Computed values

| Compound | Space group | Method | Result |
|---|---|---|---|
| rubidium hexafluorotitanate | P-3m1, trigonal | PET-OMat-S (machine-learned potential) | unit cell volume 155.2 Å³; number of formula units Z 1 |
| Sc2Se3 | R-3c | OFR2 | unit cell volume (hexagonal axes, 30 atoms) 712.2 Å³ |
| Ag4AuSn | C2 | r2SCAN | unit cell volume 219.1 Å³; number of formula units Z 2 |
| YSeO3F | P21/m, monoclinic | SevenNet-0 (machine-learned potential) | unit cell volume (12 atoms) 206.9 Å³; volume per atom 17.24 Å³ |
| Nb2MoO6 | Pna21, orthorhombic | r2SCAN | unit cell volume 420.8 Å³; number of formula units Z 4 |
| Ca2Rh2Fe2AsP3 | C2, monoclinic | SevenNet-l3i5 (machine-learned potential) | unit cell volume 311.0 Å³; number of formula units Z 2 |
| Ag2InSe2S | Cc, monoclinic | PBEsol | unit cell volume 605.9 Å³; number of formula units Z 4; volume per atom 25.25 Å³ |
| LiIn2 | F-43m, cubic | r2SCAN | unit cell volume 300.5 Å³; number of atoms in the cell 12 |
| Mg2H2SnO5 | Imm2, orthorhombic | PBEsol | unit cell volume (40 atoms) 554.6 Å³; volume per atom 13.86 Å³ |
| ZrRuP2 | Pnma, orthorhombic | r²SCAN+rVV10 | unit cell volume 252.3 Å³; number of atoms in the cell 16; volume per atom 15.77 Å³ |
| SrRh2Sn2 | I4/mmm, tetragonal | PET-OMat-S (machine-learned potential) | unit cell volume (Z = 2) 232.8 Å³ |
| ZnGa2Po2Te2 | C2, monoclinic | PET-MAD-S 1.6 (machine-learned potential) | unit cell volume 444.4 Å³; number of atoms in the cell 14 |